First-principles data

InAg2Ba2 (space group #71) was studied in PET-MAD-S 1.6 (machine-learned potential), where its G_Hill equals 12.27 GPa, its Hill-averaged Young's modulus equals 32.48 GPa, its Poisson's ratio from the Hill-averaged bulk and shear moduli equals 0.323, its isotropic aggregate V_P equals 2.718 km/s, its transverse acoustic velocity v_T in polycrystalline form equals 1.389 km/s and its θ_D^el equals 146.5 K.
Experimentally, FeTiO3 (R-3) has a = 5.08, c = 14.03 Å (ilmenite). ilmenite FeTiO3 (space group R-3) was studied in HSE06+D3 (remark: D3 may have made this false), where its lattice parameter a equals 5.047 Å and its c-axis length equals 13.983 Å.
Fm-3m TiN(100) on Pm-3m Na3OCl(100) was studied in r2SCAN+rVV10 (remark: this method failed a lab check: work of separation), where its ideal work of separation (W_sep) equals 1.66 J m-2.
ordered In1.75Ga0.25O3 (space group #15) (at 600 kelvin) was studied in DFT (r2SCAN), where its median phonon MFP for thermal transport equals 41 nm, its median group velocity v_g of the heat carriers equals 3.0 km/s and its median relaxation time of heat-carrying phonons equals 10 ps.
Within DFT (r2SCAN), La2O5Se (space group #7) (remark: signs depend on the cell's orientation) is found to have an ionic contribution to the electro-optic coefficient r31 of 2.05 pm/V, an ionic contribution to the electro-optic coefficient r11 of 1.57 pm/V, an ionic contribution to the electro-optic coefficient r33 of 0.86 pm/V, an ionic contribution to the electro-optic coefficient r13 of 0.55 pm/V, an ionic contribution to the electro-optic coefficient r51 of 0.33 pm/V and an ionic contribution to the electro-optic coefficient r53 of 0.25 pm/V.
C7H10N6O8 (space group #15) was studied in r2SCAN+rVV10, where its calculated direct gap E_g^dir equals 3.67 eV.
CsCo2S2 (space group I4/mmm) was studied in DFT (r2SCAN), where its Co 3d PDOS at E_F (states/eV/Co atom) equals 0.98 and its S 3p PDOS at E_F (states/eV/S atom) equals 0.079.
Within DFT (r2SCAN), ScZrN2 (space group R-3m) (spin-orbit: if heavy) is found to have a r2SCAN square-wire resistivity ρ (w = 8 nm, T = 300 K, any SOC correction included) of 26.1 μΩ-cm.
Within hybrid DFT (HSE06), Cr4O9P2 (space group #14) is found to have a calculated direct gap E_g^dir of 3.49 eV.
Ir3FeTi4 (space group #139) was studied in DFT (r2SCAN), where its magnitude of the Fe spin magnetic moment with spin-orbit coupling equals 2.31 μ_B.
Pt3PdSr2Si4 (space group #115) was studied in DFT (r2SCAN), where its shear elastic modulus equals 47.1 GPa, its elastic modulus equals 125 GPa, its negative ratio of transverse to axial strain equals 0.33, its crystal density equals 8.87 g/cm³, its bulk modulus under hydrostatic loading equals 122 GPa and its universal anisotropy equals 0.88.
C8H10FeO4 (space group #2) was studied in r2SCAN+rVV10, where its F_vib(50 K) equals 212 meV per atom, its F_vib(100 K) equals 211 meV per atom, its F_vib(200 K) equals 206 meV per atom, its F_vib(298 K) equals 198 meV per atom, its F_vib(600 K) equals 155 meV per atom and its F_vib(1000 K) equals 63 meV per atom.
Within hybrid DFT (HSE06), GdPSeS3 (space group #11) is found to have a calculated energy band gap of 2.59 eV.
RhRb2Cl4F2 (space group #12) was studied in hybrid DFT (HSE06), where its calculated energy band gap equals 1.78 eV.
Sn3O4 (space group #135) (temperature: 900, bands: hse06, carriers: holes, doping: 19) was studied in AMSET without the carriers' screening of phonons (r2SCAN's bands fitted to HSE06's, with spin-orbit coupling), where its p-type Seebeck coefficient S (10¹⁹ cm⁻³, 900 K, AMSET) equals 542 μV/K, its AMSET-calculated p-type power factor maximized over carrier concentration at 900 K equals 4.7 μW/(cm K²), its peak thermoelectric power factor (PF) for holes along the most favorable axis calculated with AMSET at 900 K equals 4.7 μW/(cm K²), its AMSET p-type PF_best/PF_worst at 900 K and the optimal doping for the best axis equals 1.0 and its dimensionless figure of merit at 900 K, optimized over hole concentration, for an assumed phonon thermal conductivity equals 0.36.
Within DFT (r2SCAN), TiYO3F (space group #12) (at 600 kelvin) is found to have a lattice heat conductivity of 2.5 W/m·K, an isotope-pure lattice thermal conductivity (LTC) of 2.5 W/m·K, a lattice contribution to the thermal conductivity with 100 nm grains of 2.1 W/m·K, a lattice thermal diffusivity (D_lat) of 0.86 mm²/s, a C_V of 2.84 MJ/(m³ K) and a heat-capacity-weighted phonon–phonon linewidth in per cent of frequency of 7.1.